Calculated properties

VFe2Br6 in #10
functional: r2SCAN+rVV10
calculated minimum vertical gap between the valence and conduction bands: 0.72 eV

Ba2H2O in #164
functional: r2SCAN+rVV10
magnetic moment per atom: 0.00 Bohr magnetons per atom